Within PET-OMat-S (machine-learned potential), TaCuNiPd (space group Pmm2, No. 25) (superlattice with a 2 + 2 repeat) is found to have a formation enthalpy of -0.23 eV/atom.
bilayer GeAs2 was studied in r2SCAN+rVV10 (remark: this method failed a lab check: normal stiffness), where its normal traction–separation stiffness equals 50.1 GPa/nm.